Calculated properties

[r2SCAN+rVV10] B2Ba2CaN4 (space group Cmmm, No. 65): volume of the unit cell (Z = 6) = 922.9 Å³
[vdW-DF-cx] YAl3N4 (space group Cmmm): unit cell volume = 161.5 Å³, number of formula units Z = 2, volume per atom = 10.09 Å³
[DFT-PBEsol] MoPt (space group P-6m2): unit cell volume = 29.98 Å³, number of atoms in the cell = 2
[DFT (r2SCAN)] GaNZr2 (space group P63/mmc, No. 194): volume of the unit cell (Z = 2) = 128.8 Å³, volume per atom = 16.10 Å³
[DFT-PBE] B2Ni3Zr (space group P-62m, No. 189): unit cell volume = 129.1 Å³, number of formula units Z = 2
[DFT (r2SCAN)] AsRhSc (space group F-43m, No. 216): cell volume (Z = 4) = 220.0 Å³, volume per atom = 18.33 Å³
[r2SCAN+rVV10] Se2TeU2 (space group Pnma, No. 62): volume of the unit cell = 550.4 Å³, number of atoms in the cell = 20, volume per atom = 27.52 Å³
[DFT (r2SCAN)] BCuSSe (space group Cc, No. 9): cell volume V (Z = 4) = 246.7 Å³, volume per atom = 15.42 Å³